When NbV5Cr6 (#71) is calculated with r2SCAN meta-GGA, the average QTAIM atomic volume of Nb is 15.8 Å3, the average QTAIM atomic volume of V is 11.7 Å3 and the average QTAIM atomic volume of Cr is 14.1 Å3.
When Ca3Cu2Ge3 (Cmcm) is calculated with r2SCAN meta-GGA, the average QTAIM atomic volume of Ca is 14.1 Å3, the average QTAIM atomic volume of Cu is 18.6 Å3 and the average QTAIM atomic volume of Ge is 27.8 Å3.
We ran r2SCAN meta-GGA on Ca3Rh(CN)3 (P63/m) and found that its average QTAIM atomic volume of Ca is 13.6 Å3, its average QTAIM atomic volume of Rh is 28.3 Å3, its average QTAIM atomic volume of C is 11.4 Å3 and its average QTAIM atomic volume of N is 19.0 Å3.
When MgRu5Al6 (Immm) is calculated with r2SCAN meta-GGA, the average QTAIM atomic volume of Mg is 5.2 Å3, the average QTAIM atomic volume of Ru is 24.4 Å3 and the average QTAIM atomic volume of Al is 6.2 Å3.
When CuCr(NH3)4O4 (#15) is calculated with r2SCAN+U+rVV10, the average QTAIM atomic volume of Cu is 10.1 Å3, the average QTAIM atomic volume of Cr is 7.5 Å3, the average QTAIM atomic volume of O is 17.3 Å3, the average QTAIM atomic volume of N is 14.6 Å3 and the average QTAIM atomic volume of H is 3.0 Å3.
When Sc3Cu2Zn7 (R-3m) is calculated with r2SCAN meta-GGA, the average QTAIM atomic volume of Sc is 12.4 Å3, the average QTAIM atomic volume of Cu is 15.3 Å3 and the average QTAIM atomic volume of Zn is 17.1 Å3.
We ran r2SCAN meta-GGA on La2Co2Br (#187) and found that its average QTAIM atomic volume of La is 25.1 Å3, its average QTAIM atomic volume of Co is 19.3 Å3 and its average QTAIM atomic volume of Br is 35.5 Å3.
When La2AuSn3 (Fmmm) is calculated with r2SCAN meta-GGA, the average QTAIM atomic volume of La is 25.1 Å3, the average QTAIM atomic volume of Au is 29.3 Å3 and the average QTAIM atomic volume of Sn is 30.4 Å3.
We ran r2SCAN meta-GGA on AgGeIO6 (P-31c) and found that its average QTAIM atomic volume of Ag is 18.8 Å3, its average QTAIM atomic volume of Ge is 6.2 Å3, its average QTAIM atomic volume of I is 8.8 Å3 and its average QTAIM atomic volume of O is 13.7 Å3.
When BaZr3N4 (P63/mmc) is calculated with r2SCAN meta-GGA, the average QTAIM atomic volume of Ba is 21.2 Å3, the average QTAIM atomic volume of Zr is 11.4 Å3 and the average QTAIM atomic volume of N is 13.8 Å3.
We ran r2SCAN meta-GGA on CsF4 (#14) and found that its average QTAIM atomic volume of Cs is 36.0 Å3 and its average QTAIM atomic volume of F is 15.2 Å3.
We ran r2SCAN meta-GGA on PdAu5Zn2 (#55) and found that its average QTAIM atomic volume of Pd is 15.8 Å3, its average QTAIM atomic volume of Au is 18.2 Å3 and its average QTAIM atomic volume of Zn is 11.5 Å3.
We ran r2SCAN+U+rVV10 on Tl5MnCl8 (#65) and found that its average QTAIM atomic volume of Tl is 32.5 Å3, its average QTAIM atomic volume of Mn is 9.7 Å3 and its average QTAIM atomic volume of Cl is 31.2 Å3.
We ran r2SCAN+U+rVV10 on K2SrMnCl6 (P21/c) and found that its average QTAIM atomic volume of K is 21.3 Å3, its average QTAIM atomic volume of Sr is 18.3 Å3, its average QTAIM atomic volume of Mn is 11.3 Å3 and its average QTAIM atomic volume of Cl is 33.7 Å3.
We ran r2SCAN meta-GGA on Y3PtSn3 (#12) and found that its average QTAIM atomic volume of Y is 17.4 Å3, its average QTAIM atomic volume of Pt is 28.4 Å3 and its average QTAIM atomic volume of Sn is 31.9 Å3.
We ran r2SCAN meta-GGA on InZrTaO6 (#163) and found that its average QTAIM atomic volume of In is 12.1 Å3, its average QTAIM atomic volume of Zr is 10.1 Å3, its average QTAIM atomic volume of Ta is 9.0 Å3 and its average QTAIM atomic volume of O is 13.4 Å3.